Calculated properties

Crystal & Symmetry & System & Functional & Remark & Result \\
\hline
Sn2OCN2 & Pccn, no. 56 & Mn-for-Sn substitution & r²SCAN with HSE06 band edges & - & transition level above valence band (0/-1) 1.72 eV; transition level below conduction band (0/-1) 0.28 eV \\
In2Se3 & Cc, no. 9 & Fe-for-In substitution, site 4a: 0.03 0.26 0.5 & HSE & - & transition level above valence band (0/-1) 0.79 eV; transition level below conduction band (0/-1) 0.69 eV \\
BaZrB2O6 & R-3, no. 148 & Al-for-Zr substitution & r²SCAN with HSE06 band edges & further charges may be stable & transition level above valence band (0/-1) 1.58 eV; transition level below conduction band (0/-1) 4.47 eV \\
Bi3AcS6 & P2_1/m, no. 11 & Zr-for-Ac substitution & r²SCAN+rVV10 with HSE06 band edges & - & transition level above valence band (+1/0) 2.03 eV; transition level below conduction band (+1/0) 0.01 eV \\
CaFe2O4-type La2BaO4 & - & O self-interstitial & HSE & further charges may be stable & transition level above valence band (0/-2) 2.15 eV; transition level below conduction band (0/-2) 2.39 eV \\
GeAsS & Pnna, no. 52 & H in an interstitial position & r²SCAN+rVV10 with HSE06 band edges & - & transition level above valence band (+1/-1) 1.76 eV; transition level below conduction band (+1/-1) 0.83 eV \\
BaGaBO3F2 & P6_3/m, no. 176 & missing Ba atom & r²SCAN with HSE06 band edges & - & transition level above valence band (-1/-2) 2.06 eV; transition level below conduction band (-1/-2) 5.16 eV \\
Lu2SrO4 & Pnma, no. 62 & Lu self-interstitial & DD-RSH-CAM & - & transition level above valence band (+3/+1) 5.53 eV; transition level below conduction band (+3/+1) 1.25 eV; transition level above valence band (+1/0) 5.71 eV; transition level below conduction band (+1/0) 1.07 eV \\